Calculated properties

At the r²SCAN level, V4Cr3Ru [Pmmm] shows a modulus of elasticity in shear of 88.9 GPa, a Young's modulus E of 225 GPa, a negative ratio of transverse to axial strain of 0.26, a calculated density of 7.43 g/cc, a bulk modulus −V(∂P/∂V) of 158 GPa and an elastic anisotropy index Aᵁ of 0.60.
At the r²SCAN level, CuNbTe2 [P2_1/m] shows a mean Bader effective charge QB of Cu of 0.14 e, a mean Bader effective charge QB of Nb of 1.05 e and a mean Bader effective charge QB of Te of -0.59 e.
According to r²SCAN, Gd5O4(SeO3)2Cl3 [C2/m] has a largest spin magnetic moment in an atom-centered sphere of 6.87 Bohr magnetons.
According to r²SCAN, the 119Sn Mössbauer spectrum of SrGaSnH [P3m1] has a Sn Mössbauer isomer shift with respect to CaSnO3 or SnO2 of 1.82 mm/s, a Sn quadrupole splitting of 1.07 mm/s, an electric field gradient Vzz at Sn of -12.9 ×10²¹ V/m² and a tin electric field gradient (EFG) asymmetry parameter of 0.00.
According to PBEsol, the (010) surface of TaNi4Ga [C2/m] (3.9 Å film) has a work function φ of 4.80 eV.
At the r²SCAN level, CrFe3B3 [Pnma] shows a net spin moment of 1.13 Bohr magnetons per atom.
At the r²SCAN level, CaYZnIn [P4mm] shows an electric field gradient Vzz at Ca of -0.47 ×10²¹ V/m², a calcium electric field gradient (EFG) asymmetry parameter of 0.00, a Ca quadrupolar coupling magnitude of 0.462 MHz, a highest ν_NQR(Ca) of 0.099 MHz and an electric field gradient Vzz at Zn of 3.06 ×10²¹ V/m².
According to r²SCAN, Hf4C3N [R-3m] has a modulus of elasticity in shear of 201 GPa and a Young's modulus E of 476 GPa.
According to r²SCAN, MnFe14Ga [Cmmm] has a net spin moment of 2.48 Bohr magnetons per atom.
At the r2SCAN+rVV10 level, BaCaMgSbP [Cmc2_1] shows a bulk modulus divided by modulus of rigidity of 1.70, a speed of sound (longitudinal) of 4.35 km/s, a speed of sound (transverse waves) of 2.50 km/s, a Debye velocity of 2.77 km/s, a θD of 265 K and a κ_min of 0.54 W/m-K.
At the r²SCAN level, Tl2SrO4 [Pnma] shows a convex hull distance ΔE_hull of 0.0 meV atom⁻¹, a cohesive energy Ec of 3.96 eV/atom, a calculated density of 9.15 g/cc and a formation energy per atom including spin-orbit coupling of -1.460 eV/atom.
At the r2SCAN shifted to the HSE06 gap level, Sr3Ga3NbSi2O14 [P321] shows a long-wavelength refractive index of 1.79, an electronic part of the relative permittivity (εel) of 3.20, a 589 nm refractive index of 1.81, a birefringence in the long-wavelength limit of 0.046, an optical birefringence at 589 nm of 0.052 and a Vd of 43.
At the r²SCAN level, Cr2MnRu [Pmmm] shows a Ru quadrupolar coupling magnitude of 20.0 MHz and a highest ν_NQR(Ru) of 5.55 MHz.
At the r²SCAN level, NaMgPdCl6 [C2/c] shows a heat of formation of -1.43 eV/atom.
At the sX-LDA level, a two-dimensional crystal of Sn3Ge2S2Se8 [Cm] (2 layers thick) shows a calculated band gap of 0.68 eV.
According to r2SCAN+rVV10, Cs4CdSb2 [R-3m] has a per-atom electron population of the occupied Cs(5p) states of 6.0, an occupied Cs 5p band center relative to the valence band maximum of -9.56 eV, a per-atom electron population of the occupied Cd(4d) states of 10, an occupied Cd 4d band center relative to the valence band maximum of -8.68 eV, a per-atom electron population of the occupied Sb(5s) states of 1.8 and an occupied Sb 5s band center relative to the valence band maximum of -7.73 eV.
According to r2SCAN+rVV10, a film of V2AlC(0001) on tetragonal ZrO2(100), coincidence cell 2 has a minimum distance across the interface d_min of 1.94 Å and an interfacial dipole energy of 2.20 eV.
At the r²SCAN level, ZnAlON [Pmc2_1] shows a refractive index na (E ∥ a) of 1.999, a nb of 2.052 and a n (E ∥ c) of 2.074.
According to r²SCAN, Ba6Rh2PtAg [R3] has a C11 of 36.8 GPa, a C12 of 21.2 GPa, a C13 of 19.8 GPa, a C33 of 31.7 GPa, a C44 of 10.3 GPa and a C14 of -0.8 GPa.
At the r2SCAN+rVV10 level, CaY2Te4 [P2/m] shows a Ca root mean square displacement (1D RMSD) at 298 K of 0.109 Å, an Y root mean square displacement (1D RMSD) at 298 K of 0.102 Å and a Te root mean square displacement (1D RMSD) at 298 K of 0.102 Å.
According to r²SCAN, Ca3HfTa3N8 [R-3m] has a Hf quadrupolar coupling magnitude of 606 MHz, a highest ν_NQR(Hf) of 130 MHz, an electric field gradient Vzz at Ta of 15.4 ×10²¹ V/m², a tantalum electric field gradient (EFG) asymmetry parameter of 0.26, a Ta quadrupolar coupling magnitude of 1177 MHz and a highest ν_NQR(Ta) of 250 MHz.
According to r2SCAN+rVV10, Au2CSe [P1] has a calculated density of 11.18 g/cc, an energy relative to competing phases of 62 meV atom⁻¹, a cohesive energy Ec of 4.49 eV/atom and a D(EF) of 0.16 per eV per atom.
At the rVV10 level, La2GeBr2 [R-3m] shows a cell volume per atom of 33.8 A^3/atom.
At the r²SCAN level, antifluorite magnesium germanide [Fm-3m] shows a specific heat c at T = 300 K of 0.581 J g⁻¹ K⁻¹.
At the r²SCAN level, ZrMn4Ge6 [Fmm2] shows a worst-axis resistivity scaling figure of merit ρ0 × λ of 44.6 ×10⁻¹⁶ Ω m².
According to r²SCAN, RbCoH3 [P63/mmc] has a cell volume per atom of 13.7 A^3/atom.
At the LDA level, MgRhSi2(0 1 0) surface [Cmcm] (film 13.4 angstroms in thickness) shows a DOS near EF (about ±0.2 eV) of 0.278 states/eV per atom.
According to r2SCAN+rVV10, NiP2Se6 [C2] has a C46 of -0.4 GPa.
According to PET-OMat-S (machine-learned potential), Sr3SeTe2 [Immm] has an isotropic shear modulus μ (Hill approximation) of 21.93 GPa, an E_VRH of 54.49 GPa, a polycrystalline Poisson's ratio ν (Hill average) of 0.243, a polycrystalline longitudinal sound velocity of 3.737 km/s, a transverse wave speed cT in a polycrystalline solid of 2.178 km/s and a Debye temperature from elastic constants of 218.3 K.
At the r²SCAN level, Ca2CdO3 [Immm] shows a calculated smallest direct gap of 3.20 eV.
According to r2SCAN + spin-orbit coupling, CsRbCu2S2 [P2_1/m] has a band gap Eg including spin-orbit coupling (r2SCAN) of 1.75 eV.
At the r²SCAN level, V_Ca× (14-fold site) in anti-Ruddlesden–Popper Ca4Bi2O (simulation box of 35 atoms) (remark: doubtful: a label or description may not fit the structure that was computed) shows an average outward breathing displacement of the defect's nearest neighbours of 0.182 Å.